r²SCAN run on LaFe2Al in R3m finished: energy above hull (E_hull) = 211 meV per atom, cohesive energy (E_coh) = 4.23 eV per atom, DOS at EF = 0.51 per eV per atom, unrenormalized Sommerfeld coefficient γ0 = 4.84 mJ/(mol K²), ρ = 5.59 g cm⁻³
r²SCAN run on Hf2MnZn in P4/mmm finished: energy above hull (E_hull) = 50 meV per atom, cohesive energy (E_coh) = 4.52 eV per atom, DOS at EF = 0.48 per eV per atom, unrenormalized Sommerfeld coefficient γ0 = 4.56 mJ/(mol K²), ρ = 11.83 g cm⁻³, E_form (SOC) = -0.166 eV per atom
r²SCAN+rVV10 run on YScTe2 in R3m finished: energy above hull (E_hull) = 26 meV per atom, cohesive energy (E_coh) = 4.84 eV per atom, DOS at EF = 0.38 per eV per atom, unrenormalized Sommerfeld coefficient γ0 = 3.60 mJ/(mol K²), ρ = 5.97 g cm⁻³, E_form (SOC) = -1.436 eV per atom
PBEsol+DMFT run on RhNiCuZn in F-43m, no. 216 finished: electronic specific heat coefficient = 17.764 mJ/(mol K²)
PBEsol+DMFT run on TiS in P63/mmc finished: electronic specific heat coefficient = 4.634 mJ/(mol K²)
PBEsol+DMFT run on RhPt2Al4 in R-3m finished: electronic specific heat coefficient = 2.289 mJ/(mol K²)
r²SCAN run on MnZn5 in Cmmm, no. 65 finished: energy above hull (E_hull) = 8 meV per atom, cohesive energy (E_coh) = 1.82 eV per atom, DOS at EF = 0.30 per eV per atom, unrenormalized Sommerfeld coefficient γ0 = 4.20 mJ/(mol K²), ρ = 7.57 g cm⁻³
r²SCAN+rVV10 run on Rb2CaCuBr6 in P4/mmm, no. 123 finished: energy above hull (E_hull) = 59 meV per atom, cohesive energy (E_coh) = 3.28 eV per atom, DOS at EF = 0.10 per eV per atom, unrenormalized Sommerfeld coefficient γ0 = 2.2 mJ/(mol K²), ρ = 3.97 g cm⁻³
r²SCAN run on Ba2MgTeO6 in Fm-3m finished: lowest zone-center optical phonon frequency (negative if imaginary) = 128.4 cm^-1, isotropically averaged linear thermal expansion coefficient (TEC) at room temperature = 10.81 ppm/°C, Grüneisen γ(300 K) = 1.693, isobaric heat capacity at room temperature = 201.6 J/(mol K), entropy at 298.15 K = 210.9 J/(mol K)
r²SCAN run on CrNi6Au in P4/mmm, no. 123 finished: energy above hull (E_hull) = 108 meV per atom, cohesive energy (E_coh) = 4.28 eV per atom, DOS at EF = 0.92 per eV per atom, unrenormalized Sommerfeld coefficient γ0 = 17.28 mJ/(mol K²), ρ = 10.72 g cm⁻³, E_form (SOC) = 0.061 eV per atom
r²SCAN run on Mg3Pd2 in R-3, no. 148 finished: energy above hull (E_hull) = 74 meV per atom, cohesive energy (E_coh) = 3.20 eV per atom, DOS at EF = 0.33 per eV per atom, unrenormalized Sommerfeld coefficient γ0 = 3.90 mJ/(mol K²), ρ = 5.29 g cm⁻³
PBEsol run on ZrNi2Si2 in I4/mmm, no. 139, at a pressure of 2.5 GPa finished: lowest zone-center optical phonon frequency (negative if imaginary) = 176.6 cm^-1, isotropically averaged linear thermal expansion coefficient (TEC) at room temperature = 7.971 ppm/°C, Grüneisen γ(300 K) = 1.699, isobaric heat capacity at room temperature = 110.85 J/(mol K), entropy at 298.15 K = 121.80 J/(mol K)
r²SCAN run on CaIr2GaAs in P4/nmm finished: energy above hull (E_hull) = 10 meV per atom, cohesive energy (E_coh) = 5.12 eV per atom, DOS at EF = 0.36 per eV per atom, unrenormalized Sommerfeld coefficient γ0 = 4.20 mJ/(mol K²), ρ = 10.64 g cm⁻³, E_form (SOC) = -0.689 eV per atom
PBEsol+DMFT run on Hf2MoPt in Fm-3m finished: electronic specific heat coefficient = 3.684 mJ/(mol K²)
r²SCAN run on TiNbAuZn in Pmmm, no. 47 finished: energy above hull (E_hull) = 85 meV per atom, cohesive energy (E_coh) = 4.25 eV per atom, DOS at EF = 0.71 per eV per atom, unrenormalized Sommerfeld coefficient γ0 = 6.72 mJ/(mol K²), ρ = 10.29 g cm⁻³, E_form (SOC) = -0.277 eV per atom
r²SCAN+rVV10 run on CaLa2AlN in P4/mmm, no. 123 finished: energy above hull (E_hull) = 0.0 meV per atom, cohesive energy (E_coh) = 4.71 eV per atom, DOS at EF = 0.34 per eV per atom, unrenormalized Sommerfeld coefficient γ0 = 4.05 mJ/(mol K²), ρ = 4.71 g cm⁻³
r²SCAN run on SrRhIrSn2 in P4/nmm, no. 129 finished: energy above hull (E_hull) = 30 meV per atom, cohesive energy (E_coh) = 4.76 eV per atom, DOS at EF = 0.47 per eV per atom, unrenormalized Sommerfeld coefficient γ0 = 5.50 mJ/(mol K²), ρ = 9.31 g cm⁻³, E_form (SOC) = -0.575 eV per atom
r²SCAN run on Sc2Cu3 in Cmce, no. 64 finished: energy above hull (E_hull) = 63 meV per atom, cohesive energy (E_coh) = 4.14 eV per atom, DOS at EF = 0.90 per eV per atom, unrenormalized Sommerfeld coefficient γ0 = 10.65 mJ/(mol K²), ρ = 5.72 g cm⁻³
r²SCAN run on NbV4N2 in C2/m, no. 12 finished: energy above hull (E_hull) = 96 meV per atom, cohesive energy (E_coh) = 5.81 eV per atom, DOS at EF = 0.69 per eV per atom, unrenormalized Sommerfeld coefficient γ0 = 11.34 mJ/(mol K²), ρ = 6.66 g cm⁻³
PBEsol+DMFT run on Ni2AsSe2, sheet, parallel bilayer, Se-on-Se stacking finished: electronic specific heat coefficient = 6.550 mJ/(mol K²)
PBEsol+DMFT run on Fe2NiZnN in P4/mmm, no. 123 finished: electronic specific heat coefficient = 63.90 mJ/(mol K²)
r²SCAN run on Pt8Ag in I4/mmm, no. 139 finished: energy above hull (E_hull) = 34 meV per atom, cohesive energy (E_coh) = 5.35 eV per atom, DOS at EF = 1.29 per eV per atom, unrenormalized Sommerfeld coefficient γ0 = 27.36 mJ/(mol K²), ρ = 19.94 g cm⁻³, E_form (SOC) = 0.019 eV per atom
PBEsol+DMFT run on PtCo3Ni in R3m, no. 160, uniaxially strained by +0.75% along [010] finished: electronic specific heat coefficient = 70.70 mJ/(mol K²)
a learned potential, quasi-harmonic to first order, at constant pressure, on a structure that the potential relaxed and DFT didn't run on Ag2ZrTeO6 in R-3, no. 148 finished: MLIP-predicted specific heat at constant pressure at room temperature = 200 J/(mol K)
PBEsol+DMFT run on MoRh in P4/mmm, no. 123 finished: electronic specific heat coefficient = 2.816 mJ/(mol K²)
PBEsol+DMFT run on Ru2CoNi2Al5 in P4/mmm, no. 123 finished: electronic specific heat coefficient = 16.15 mJ/(mol K²)
r²SCAN+rVV10 run on amorphous B60N32Si8 (density 2.116 g/cm³) (remark: a learned potential made the glass) finished: phonon entropy Sph (T = 300 K) = 1.078 k_B per atom, zero-point energy per atom = 127 meV per atom
r²SCAN run on BaIn4 in I4/mmm finished: CV,m at 50 K = 76.0 J/(mol K), CV,m at 100 K = 107.5 J/(mol K), CV,m at 200 K = 120.0 J/(mol K), CV,m at 298 K = 122.5 J/(mol K), CV,m at 600 K = 124.0 J/(mol K), CV,m at 1000 K = 124.5 J/(mol K)
r²SCAN run on Ca8Al in I4/mmm, no. 139 finished: energy above hull (E_hull) = 68 meV per atom, cohesive energy (E_coh) = 2.26 eV per atom, DOS at EF = 0.70 per eV per atom, unrenormalized Sommerfeld coefficient γ0 = 14.85 mJ/(mol K²), ρ = 1.71 g cm⁻³
PBEsol+DMFT run on Hf3Co4Ga in P4/mmm, no. 123 finished: electronic specific heat coefficient = 26.432 mJ/(mol K²)
r²SCAN+rVV10 run on amorphous Si0.95B0.05O0.63N0.9 (remark: a learned potential made the glass) finished: phonon entropy Sph (T = 300 K) = 1.29 k_B per atom, zero-point energy per atom = 111 meV per atom
r²SCAN+rVV10 run on La5SbS4 in Immm, no. 71 finished: energy above hull (E_hull) = 49 meV per atom, cohesive energy (E_coh) = 5.85 eV per atom, DOS at EF = 0.52 per eV per atom, unrenormalized Sommerfeld coefficient γ0 = 12.2 mJ/(mol K²), ρ = 5.77 g cm⁻³, E_form (SOC) = -2.228 eV per atom